DFT results

According to r²SCAN with independent particles and HSE06's gap, where absorption reaches 1 per μm, Rb5AsS4Br2 [#38] (remark: 0.37 eV above the gap) has an absorption onset (α = 1 μm⁻¹) of 3.81 eV.